First-principles data

Crystal & Space group & Theory & Remark & Result \\
\hline
TiH3 & Fm-3m & DFT (r2SCAN) & - & unit-cell volume (16 atoms) 89.28 Å³ \\
hexagonal Hf$_{2}$Co$_{3}$Si & P6$_{3}$/mmc, #194 & DFT (r2SCAN) & - & volume of the unit cell 160.2 Å³; number of formula units Z 2; volume per atom 13.35 Å³ \\
trigonal YGeAs & P3m1, #156 & DFT (r2SCAN) & - & unit cell volume (6 atoms) 149.8 Å³; volume per atom 24.97 Å³ \\
hexagonal Zr$_{6}$RuSe$_{2}$ & P$\bar{6}$2m, #189 & DFT (r2SCAN) & - & cell volume (9 atoms) 179.2 Å³ \\
tetragonal CdGeN$_{2}$ & I$\bar{4}$2d, #122 & hybrid DFT (HSE06) & - & volume of the unit cell 207.8 Å³; number of formula units Z 4 \\
hexagonal Mg$_{14}$CuSb & P$\bar{6}$m2, #187 & DFT (r2SCAN) & - & cell volume 345.1 Å³; number of formula units Z 1; volume per atom 21.57 Å³ \\
hexagonal KIrO$_{2}$ & P6$_{3}$/mmc, #194 & DFT-PBEsol & doubtful: two programs disagree under PBEsol & volume of the unit cell (Z = 2) 101.3 Å³; volume per atom 12.66 Å³ \\
open-framework Si (Si24) & - & DFT-PBEsol & - & unit cell volume 517.6 Å³; number of atoms in the cell 24 \\
orthorhombic SmNiO$_{3}$ & Pnma, #62 & r2SCAN+U & - & volume of the unit cell (Z = 4) 219.0 Å³ \\
RhAuP2O8 & C2/m & MACE-MPA-0 (machine-learned potential) & - & unit cell volume (Z = 2) 322.1 Å³ \\
Pt10Tl2AsP & Pmmm & PET-OMAD-S (machine-learned potential) & - & volume of the conventional unit cell 226.2 Å³; number of atoms in the cell 14 \\
monoclinic Ti$_{2}$TaVGe$_{2}$Si$_{6}$ & C2, #5 & DFT-PBEsol & - & cell volume V (24 atoms) 335.6 Å³ \\